{"formula": "AgZnGaSe₃", "sg": "C222₁", "case": "temperature: 900, bands: hse06, carriers: electrons, doping: 19", "xc": "AMSET without the carriers' screening of phonons (r2SCAN's bands fitted to HSE06's, with spin-orbit coupling)", "share of polar phonons in the pure crystal's scattering of electrons at 900 K [%]": 94, "rate at which polar phonons scatter electrons in the pure crystal at 900 K [per ps]": 91.7, "Seebeck coefficient with 10¹⁹ electrons per cm³ at 900 K by AMSET [μV/K]": -191}
{"formula": "La(CN2)Cl", "sg": "P21/m", "xc": "AMSET without the carriers' screening of phonons (r2SCAN's bands fitted to HSE06's, with spin-orbit coupling)", "share of polar phonons in the pure crystal's scattering of electrons at 900 K [%]": 99, "ratio of the best axis's peak power factor with electrons at 900 K by AMSET to the worst axis's at that doping": 3.0, "peak power factor with electrons at 900 K by AMSET along the best axis [μW/(cm K²)]": 5.5, "conductivity with 10¹⁹ electrons per cm³ at 900 K by AMSET [S/cm]": 2, "mobility with 10¹⁹ electrons per cm³ at 900 K by AMSET [cm²/(V s)]": 1}